Crystal & Symmetry & Functional & Result \\
\hline
orthorhombic LiMg$_2$Ga$_3$ & Cmmm & r²SCAN & unit cell volume 207.8 Å³; number of atoms in the cell 12 \\
Mg8PdAu2 & Immm & r²SCAN & unit cell volume (Z = 2) 419.1 Å³ \\
monoclinic Ba$_3$HfZr$_2$Sb$_6$ & C2/m & GGA-PBEsol & cell volume V (24 atoms) 744.3 Å³ \\
Ir2Si & Fm-3m & GGA-PBEsol & conventional cell volume 175.8 Å³; number of atoms in the cell 12 \\
orthorhombic Cd$_2$TiO$_4$ & Pnma & r²SCAN & unit cell volume (28 atoms) 393.4 Å³ \\
hexagonal Ba$_2$Ag$_2$PBi & P$\bar{6}$m2 & PET-MAD-S 1.6 (machine-learned potential) & cell volume V 178.6 Å³; number of atoms in the cell 6; volume per atom 29.77 Å³ \\
tetragonal Li$_2$In$_3$Ge$_3$ & I$\bar{4}$m2 & GGA-PBEsol & volume of the conventional unit cell 363.2 Å³; number of atoms in the cell 16 \\
monoclinic VPt$_3$ & P2$_1$/m & r²SCAN & unit cell volume 233.9 Å³; number of formula units Z 4 \\
orthorhombic Ba$_2$BiCuSe$_4$ & Amm2 & r²SCAN+rVV10 & unit cell volume 930.9 Å³; number of atoms in the cell 32; volume per atom 29.09 Å³ \\
monoclinic Li$_3$NiCoMnO$_6$ & C2 & GGA-PBEsol & conventional cell volume 197.3 Å³; number of formula units Z 2 \\
tetragonal CuAu$_2$ & I4/mmm & r²SCAN & cell volume V 93.42 Å³; number of atoms in the cell 6 \\
CsLiMgO2 & C2/m & r²SCAN+rVV10 & conventional cell volume 300.0 Å³; number of formula units Z 4 \\